According to GGA-PBEsol, Ni4Ti4GeSi3 (space group Pm) (-0.5% [100] uniaxial strain) has a maximum distance from Ti to its first-shell neighbors of 3.220 Å and an avg. transverse strain ε_T of 0.137 %.